When Ga3AlPN3 [Pm] is calculated with SG4, the cell volume per atom is 13.0 Å3/atom.
We ran PBEsol on Mg3Mn2HgTe6 [P3m1] (remark: not the ground state) and found that its lowest optical-branch frequency at the BZ center (negative for an imaginary mode) is 16.83 cm-1.
We ran r2SCAN shifted to the HSE06 gap on MgVAsO6 [P-31c] and found that its ordinary-ray index of refraction at a wavelength of 589 nm is 2.54 and its refractive index along the c axis at 589 nm is 2.28.
We ran r2SCAN+rVV10 on amorphous In84Sn6Ga5Zn5 oxide (remark: a learned potential made the glass) and found that its average BEC of Ga is 2.89 e, its average BEC of In is 3.27 e, its average BEC of O is -2.15 e, its average BEC of Sn is 4.02 e and its average BEC of Zn is 2.18 e.
When K2Ca(CO3)2 [R-3m] is calculated with r2SCAN, the binding energy per atom relative to free atoms is 5.44 eV/atom.
When Ca2BiTaO6 [Cmc2_1] is calculated with r2SCAN, the dE_g/dP is -15.4 meV/GPa, the calculated volume deformation potential of the band gap aV is 0.86 eV, the calculated slope of the minimum direct gap vs. ln(V/V0) is 0.55 eV and the bulk modulus is 55.5 GPa.
When negative charge carriers (e⁻) in K3PdH5 [P4/mbm] is calculated with r2SCAN + spin-orbit coupling, the (S²σ/τ)_max at room temperature is 8.4 ×10¹⁰ W/(m K² s), the (S²σ/τ)_max at T = 600 K is 21 ×10¹⁰ W/(m K² s) and the (S²σ/τ)_max at T = 900 K is 28 ×10¹⁰ W/(m K² s).
We ran r2SCAN on BaAl2H8 [R-3m] and found that its in-plane (ab) hole effective mass is 0.98 m_0 and its hole effective mass along [001] is 4.8 m_0.
When orthorhombic perovskite sodium manganese trifluoride is calculated with a study of an altermagnet's splitting in HSE06 (with r2SCAN+U's k-mesh correction) (remark: from a coarse k-mesh), the mean AM spin splitting at the HSE06 level is 0.002 eV.
When STAS (Sr3Al3TaSi2O14) is calculated with r2SCAN, the mean Bader atomic volume of strontium is 17.0 Å^3, the mean Bader atomic volume of aluminum is 3.5 Å^3, the mean Bader atomic volume of tantalum is 8.8 Å^3, the mean Bader atomic volume of silicon is 2.8 Å^3 and the mean Bader atomic volume of oxygen is 15.6 Å^3.
We ran r2SCAN+rVV10 on NiBi3 [Im-3] and found that its reflectivity (450 nm) is 57 %, its reflectivity (550 nm) is 62 %, its reflectivity (633 nm) is 63 % and its reflectivity (650 nm) is 64 %.
We ran r2SCAN+rVV10 with HSE06 band edges on In on Cd's site in MgCd3Te4 [Amm2] (site 2a at 0 0 0.5, in the growth that favours it most) (remark: further charges may be stable) and found that its E_form at the VBM (q = +1) is -0.91 eV and its E_form at the VBM (q = -1) is 2.84 eV.
When O on Se's site in marcasite-type FeSe2 [Pnnm] is calculated with r2SCAN with HSE06 band edges (remark: further charges may be stable), the transition level ε(+2/0) measured from the VBM is 0.49 eV, the transition level ε(+2/0) measured down from the CBM is 1.10 eV, the acceptor ionization energy (0/-1) is 0.91 eV, the transition level ε(0/-1) measured down from the CBM is 0.68 eV, the transition level ε(-1/-2) measured from the VBM is 1.43 eV and the transition level ε(-1/-2) measured down from the CBM is 0.17 eV.
We ran r2SCAN on the (221) surface of A15 Mo3Si [Pm-3n] and found that its surface energy per unit area is 3.03 J/m2.
We ran r2SCAN on Ti3Ta2B6 [Cmmm] and found that its maximum ρλ over the transport axes is 25.5 ×10⁻¹⁶ Ω m².
We ran r2SCAN+rVV10 on BaCa2SnBr8 [P2/m] and found that its Ca–Br nearest-neighbor distance is 2.88 Å, its Sn–Br nearest-neighbor distance is 2.95 Å and its Ba–Br nearest-neighbor distance is 3.17 Å.